Q: What does r2SCAN meta-GGA give for the Ca-Sc-Mg compound CaSc2Mg in P4mm?
A: The reflectivity at 450 nm is 54 %, the reflectivity at 550 nm is 59 %, the reflectivity at 633 nm is 60 % and the reflectivity at 650 nm is 60 %.